Computed values

When Ga2AlAsSb2 (space group P3m1) (+2.25% uniaxial strain along [0001], other dimensions held) is calculated with HSE06, the lowest optical phonon at the zone centre (negative if imaginary) is 49.58 cm⁻¹.
When Yb2Si5N8 (space group Cc) is calculated with r2SCAN, the energy above hull is 1 meV/atom, the cohesive energy is 5.76 eV/atom, the density is 5.52 g/cm³ and the formation energy with spin-orbit coupling is -1.367 eV/atom.
When intermetallic LaPdAuSn2 (space group P21/m) is calculated with HSE06, the density of states within about 0.2 eV of the Fermi level is 0.343 states/eV per atom.
When rubidium cerium indium selenide (Rb3Ce2InSe6) (space group C2/m) is calculated with r²SCAN+rVV10, the electron mass (along b) is 0.73 m_e, the electron mass (along a) is 0.73 m_e and the electron mass (normal to the ab plane) is 16 m_e.
We ran r2SCAN on nickel gallium germanide (Ni6GaGe) (space group Fm-3m) and found that its electrons per atom (filled shells, Ni 3d) is 8.8, its band centre from the Fermi level (filled shells, Ni 3d) is -2.03 eV, its electrons per atom (filled shells, Ga 4s) is 1.3, its band centre from the Fermi level (filled shells, Ga 4s) is -7.53 eV, its electrons per atom (filled shells, Ga 4p) is 2.5 and its band centre from the Fermi level (filled shells, Ga 4p) is -4.37 eV.
We ran r2SCAN on the (001) surface of Ba2Sn (space group Pnma) (ending in Ba over Sn, from the bulk band edges) and found that its surface ionization energy is 2.1 eV.
When intermetallic ZnAl3 (space group Cmmm) is calculated with r2SCAN, the plasma frequency is 10.39 eV, the rms Fermi velocity is 13.9 ×10⁵ m/s, the resistivity times mean free path is 6.64 ×10⁻¹⁶ Ω m², the lowest plasma frequency is 10.27 eV, the highest plasma frequency is 10.50 eV and the resistivity times mean free path along best axis is 6.50 ×10⁻¹⁶ Ω m².
When intermetallic FePd6Ag (space group P4/mmm) is calculated with r2SCAN, the shear modulus is 52.7 GPa, the Young's modulus is 143 GPa, the Poisson ratio is 0.36, the density is 11.2 g/cm³, the hydrostatic bulk modulus is 170 GPa and the universal anisotropy index is 1.4.